We ran r2SCAN meta-GGA on Al1 Ti6 Zn5 [Cmmm] (remark: metallic, and in good metals electrons carry most of the heat) and found that its ratio of bulk modulus to shear modulus is 3.51, its longitudinal sound velocity vL is 5.44 km s⁻¹, its transverse sound velocity is 2.47 km s⁻¹, its average acoustic velocity is 2.79 km s⁻¹, its Debye temperature is 334 K and its theoretical minimum κL is 0.94 W m⁻¹ K⁻¹.
We ran r2SCAN+rVV10 on the (213̄4) face of As1 Sn2 Te1 [R3̄m] and found that its surface formation energy is 0.47 J/m2.